Calculated properties

1. AgLuTe2 (P-3m1), (10-10) face, d_slab = 11.1 Å: r2SCAN+SOC surface energy 0.52 J/m²
2. Ti2Tb2O5S2 (I4/mmm), H_i center, under the most favorable growth conditions for the defect: r2SCAN with HSE06 band edges formation energy with Fermi level at valence band top (charge +1) 0.11 eV, formation energy with Fermi level at valence band top (charge -1) 3.61 eV
3. Y4Mg3Au (P4/mmm): DFT-r2SCAN interband ε2 (0.5 eV) 48, interband ε2 (0.75 eV) 32, interband ε2 (1 eV) 24, interband ε2 (1.25 eV) 20, interband ε2 (1.5 eV) 18, interband ε2 (2 eV) 15
4. AlNbNi2 (Fm-3m): DFT-PBE formation energy -0.44 eV per atom
5. ilmenite-type zinc tin trioxide (R-3): r2SCAN with the gap of HSE06, with independent particles highest principal refractive index at 633 nm 2.02
6. GaCoLa2 (P21/m): DFT-r2SCAN largest spin moment within a sphere 1.39 μB
7. V3Ge0.5As0.5 (Pm-3n), configurationally random alloy: DFT-r2SCAN mixing energy -2.8 meV/atom, interaction parameter -0.044 eV per shared site, net spin moment 0.00 μB/atom, density 7.15 g/cm³, volume above Vegard's law 0.1 %
8. KTl2RuBr8 (P2/m): r2SCAN+rVV10 field gradient Vzz (K) 1.28 ×10²¹ V/m², field gradient's asymmetry (K) 0.88, quadrupole coupling size (K) 1.86 MHz, highest NQR line (K) 1.05 MHz, field gradient Vzz (Tl) 8.29 ×10²¹ V/m², field gradient's asymmetry (Tl) 0.36
9. cubic perovskite strontium chromite, double counting: following, bands: r2scan, kelvin: 600: r2SCAN+DMFT at 600 K magnetic ions' share of the states at the poorer edge of the gap by DMFT, taken as 0 if there is no gap or a wide band sets it 0.00 %
10. YSnO2N (P63cm): DFT-r2SCAN energy above hull 31 meV/atom, cohesive energy 5.78 eV/atom, density 6.14 g/cm³, formation energy with spin-orbit coupling -2.204 eV/atom
11. HfTa2Pd9 (I4/mmm): DFT-r2SCAN mean Bader basin volume (Hf) 12.5 Å³, mean Bader basin volume (Ta) 13.1 Å³, mean Bader basin volume (Pd) 16.3 Å³
12. Mg2ZrZn4 (Immm): DFT-r2SCAN nearest neighbours (Zn–Zn) 2.46 Å, nearest neighbours (Mg–Zn) 2.82 Å, nearest neighbours (Zr–Zn) 2.95 Å